Task: estimate the r2SCAN result for orthorhombic AlCa₂S₅Sc in Cmc2₁, #36.
Answer: vibrational free energy (50 K) 42 meV/atom, vibrational free energy (100 K) 39 meV/atom, vibrational free energy (200 K) 25 meV/atom, vibrational free energy (298 K) 2 meV/atom, vibrational free energy (600 K) -112 meV/atom and vibrational free energy (1000 K) -321 meV/atom

Task: estimate the r2SCAN+rVV10 result for NaBaBi in P-62m.
Answer: vibrational free energy (50 K) 15 meV/atom, vibrational free energy (100 K) 7 meV/atom, vibrational free energy (200 K) -25 meV/atom, vibrational free energy (298 K) -69 meV/atom, vibrational free energy (600 K) -249 meV/atom and vibrational free energy (1000 K) -548 meV/atom

Task: estimate the r2SCAN result for perovskite zinc metagermanate in Pnma, #62.
Answer: vibrational free energy (50 K) 70 meV/atom, vibrational free energy (100 K) 69 meV/atom, vibrational free energy (200 K) 61 meV/atom, vibrational free energy (298 K) 46 meV/atom, vibrational free energy (600 K) -35 meV/atom and vibrational free energy (1000 K) -197 meV/atom

Q: What does r2SCAN give for Li2HfF6 in P-31m?
A: The vibrational free energy (50 K) is 55 meV/atom, the vibrational free energy (100 K) is 53 meV/atom, the vibrational free energy (200 K) is 43 meV/atom, the vibrational free energy (298 K) is 24 meV/atom, the vibrational free energy (600 K) is -71 meV/atom and the vibrational free energy (1000 K) is -255 meV/atom.